DFT results

GGA-PBEsol run on KLaS2 [#166] finished: effective mass of electrons = 0.66 mₑ